Calculations on AuV$_3$O$_6$ [No. 14] with r²SCAN+U yield a unit-cell volume of 905.6 Å³ and a number of formula units Z of 8.

Calculations on In4TeSeS2 [P3m1] with r²SCAN+D3(BJ) yield a unit-cell volume of 235.2 Å³ and a number of formula units Z of 1.

Calculations on MgZn$_3$Te$_4$ [No. 160] with DFT-r2SCAN yield a unit-cell volume (hexagonal axes) of 715.7 Å³ and a number of formula units Z of 3.

With DFT-r2SCAN, we obtain for CoSbTe [P213] a unit-cell volume of 244.1 Å³ and a number of atoms in the cell of 12.

With DFT-HSE06, we obtain for CdInAlTe$_4$ [No. 82] a unit-cell volume (14 atoms) of 482.3 Å³ and a volume per atom of 34.45 Å³.

Calculations on GaSc$_3$AlN$_5$ [No. 1] with DFT-r2SCAN yield a unit-cell volume of 129.5 Å³ and a number of formula units Z of 1.

Calculations on Y$_2$ScAs$_2$ [No. 127] with DFT-PBE yield a unit-cell volume (Z = 2) of 228.0 Å³.

Calculations on Pt$_3$Se$_4$S$_2$ [No. 12] with r²SCAN+D3(BJ) yield a unit-cell volume of 367.5 Å³ and a number of formula units Z of 2.

Calculations on FePd [R-3m] with MEAM (force field) yield a unit-cell volume (hexagonal axes) of 82.11 Å³, a number of atoms in the cell of 6 and a volume per atom of 13.69 Å³.

With DFT-HSE06, we obtain for Sn$_3$GeO$_8$ [No. 71] a unit-cell volume of 272.4 Å³ and a number of atoms in the cell of 24.

Calculations on PrPt [No. 62] with optB86b-vdW yield a unit-cell volume of 193.9 Å³ and a number of formula units Z of 4.

With DFT-PBE, we obtain for SiGe [No. 156] a unit-cell volume of 132.0 Å³ and a number of formula units Z of 3.

Calculations on MgInAlO$_4$ [No. 74] with PET-MAD-S 1.6 (machine-learned potential) yield a unit-cell volume (28 atoms) of 310.9 Å³.

With GFN1-xTB (tight binding), we obtain for MoSSe [No. 186] (remark: doubtful: it relaxed to a cell whose proportions differ from the given one's by over 8%) a unit-cell volume (Z = 2) of 113.4 Å³ and a volume per atom of 18.91 Å³.

Calculations on CaMg$_2$P$_2$ [No. 164] with DFT-PBEsol yield a unit-cell volume of 105.6 Å³, a number of atoms in the cell of 5 and a volume per atom of 21.13 Å³.

With DFT-r2SCAN, we obtain for Zr2CO [P4/mmm] a unit-cell volume of 49.99 Å³ and a number of formula units Z of 1.